Calculated properties

Task: estimate the r²SCAN+rVV10 shifted to the HSE06 gap result for C14H8Cl4N2OS (P-1, no. 2).
Answer: long-wavelength refractive index 1.85, ε_∞ 3.42, refractive index at 589 nm 1.91, long-wavelength birefringence 0.289, refractive-index anisotropy at 589 nm 0.317 and Abbe no. 20